Calculated properties

Crystal & Symmetry & Case & Functional & Remark & Result \\
\hline
hexagonal Ba3Sr3Sb2N2 & P63/mmc & H_i center, in the growth that favours it most & r2SCAN+rVV10 with HSE06 band edges & - & defect formation energy of the -1 charge state for EF at the valence band edge 1.85 eV \\
InNbO4 & C2/m & F on O's site, site 4i at 0.13 0 0.99, in the growth that favours it most & r2SCAN with HSE06 band edges & further charges may be stable & defect formation energy of the +1 charge state for EF at the valence band edge -2.92 eV; defect formation energy of the 0 charge state for EF at the valence band edge 1.06 eV; defect formation energy of the -1 charge state for EF at the valence band edge 6.60 eV \\